Computed values

S2SnZn (R3m) by optB86b-vdW => volume of the conventional unit cell (hexagonal axes) 296.6 Å³, number of atoms in the cell 12, volume per atom 24.72 Å³
rutile O2Sn by PBEsol+D3 => volume of the conventional unit cell 74.68 Å³, number of formula units Z 2, volume per atom 12.45 Å³
Co4MoSi4V3 (P-43m) by PET-OMat-S (machine-learned potential) => volume of the conventional unit cell (12 atoms) 162.2 Å³
EuGa2Se4 (Fddd) by vdW-DF2 => volume of the conventional unit cell (Z = 32) 6552 Å³
HfO6Sr2Ti (Amm2) by SevenNet-0 (machine-learned potential) => volume of the conventional unit cell 269.1 Å³, number of formula units Z 2
BrOSb (P21) by r²SCAN+rVV10 => volume of the conventional unit cell (6 atoms) 129.4 Å³, volume per atom 21.56 Å³
SrAl2SnO6 (P-3m1) by MACE-MPA-0 (machine-learned potential) => volume of the conventional unit cell 123.6 Å³, number of atoms in the cell 10
AlHPRb (P63mc) by r2SCAN => volume of the conventional unit cell (Z = 2) 173.8 Å³
cinnabar-type HgSe by r²SCAN+rVV10 => volume of the conventional unit cell (Z = 3) 156.7 Å³
IrMoPd2 (Cmcm) by r²SCAN+SOC => volume of the conventional unit cell 235.7 Å³, number of atoms in the cell 16
Pd4Ga (Cmmm) by TM => volume of the conventional unit cell 156.4 Å³, number of atoms in the cell 10
CrFeTa2 (Fm-3m) by r²SCAN+rVV10 => volume of the conventional unit cell (16 atoms) 226.8 Å³